- TaCr2BC (space group Pmc21): PBEsol density 10.21 g/cm³, mean distance to the nearest neighbour 1.964 Å, lattice constant a 2.966 Å, lattice constant b 5.942 Å, lattice constant c 5.678 Å, mean distance from the Cr site to its 6 nearest neighbours 2.224 Å
- SrPbH2O2ClBr (space group P3m1), 1 + 1 superlattice: PBEsol volume 18.9 Å³/atom
- Hf2ZrC3 (space group P-3m1): r2SCAN calculated band gap with spin-orbit coupling 0.00 eV
- LiPaBr4 (space group C2/m): HSE06 calculated band gap 0.91 eV